First-principles data

Calculations on MoNAs (space group C2/m) with r²SCAN yield a min. optical phonon freq. at Γ (imag. as negative) of 95.40 cm^-1.
With SevenNet-0 (machine-learned potential), we obtain for Fe<sub>3</sub>Al<sub>2</sub>Ge (space group P6<sub>3</sub>/mmc, No. 194) an isotropic shear modulus μ (Hill approximation) of 55.47 GPa, a Young's modulus (Voigt–Reuss–Hill average) of 150.5 GPa, an elastic modulus C<sub>11</sub> of 259.8 GPa, an elastic modulus C<sub>12</sub> of 155.9 GPa, an elastic modulus C<sub>13</sub> of 114.3 GPa and an elastic modulus C<sub>33</sub> of 288.9 GPa.
Calculations on Bi(0001) on LiYF4(112) (scheelite structure) with r2SCAN+rVV10 (remark: this method failed a lab check: a work of adhesion's change between two substrates) yield a separation work of 0.22 J/m^2, an effective work of adhesion min(W<sub>sep</sub>, 2γ_metal) of 0.22 J/m^2 and a Young–Dupré contact angle of 107 deg.
With r2SCAN+U shifted to the HSE06 gap, we obtain for ULi$_{2}$Br$_{6}$ (space group C2/m) an index of refraction along a at a wavelength of 589 nm of 1.86, a refractive index along the b axis at 589 nm of 1.91 and a refractive index n for 589 nm light polarised normal to (001) of 1.92.
With AM05, we obtain for K<sub>2</sub>Ba<sub>2</sub>BiSb (space group P-4m2, No. 115) (periodic 1/1 multilayer) (remark: doubtful: it includes the strain energy of another functional's geometry) a formation energy of -0.7 eV/atom.
With mBEEF, we obtain for B19 VPt a formation energy of -0.7 eV/atom.
Calculations on CeMoO<sub>4</sub>Cl (space group Pc, No. 7) with revPBE yield a lattice parameter along the a axis of 9.840 Å, a unit-cell edge length b of 6.020 Å, a c lattice constant of 7.931 Å and a beta of 90.06 deg.
With r²SCAN, we obtain for Ni<sub>6</sub>Cu<sub>2</sub>Ga (space group P4<sub>2</sub>/mnm, No. 136) a d<sub>NN</sub>(Ni–Ni) of 2.42 Å, a d<sub>NN</sub>(Ni–Cu) of 2.46 Å and a d<sub>NN</sub>(Ni–Ga) of 2.48 Å.